* AgCuGa2Se4 in I-42m: AM05+U volume of the conventional unit cell 368.9 Å³, number of formula units Z 2
* Al2B4SbAs5 in Cm: GGA-PBEsol volume of the conventional unit cell 410.2 Å³, number of atoms in the cell 24
* Pt4Se3SO16 in Imm2: PBE0-1/3 volume of the conventional unit cell (Z = 2) 559.9 Å³
* Ti3WAl2 in P4/mmm: vdW-DF-C09 volume of the conventional unit cell 95.96 Å³, number of atoms in the cell 6, volume per atom 15.99 Å³
* Sn3Ge2Si7 in Cm: PET-OMat-S (machine-learned potential) volume of the conventional unit cell 582.1 Å³, number of formula units Z 2
* La2CoScO6 in P21/c: r²SCAN volume of the conventional unit cell (Z = 2) 240.0 Å³
* Ti2CoCu in P4/mmm: GGA-PBEsol volume of the conventional unit cell (4 atoms) 53.19 Å³
* L12 Mn3Ge in Pm-3m: LDA volume of the conventional unit cell 45.01 Å³, number of atoms in the cell 4, volume per atom 11.25 Å³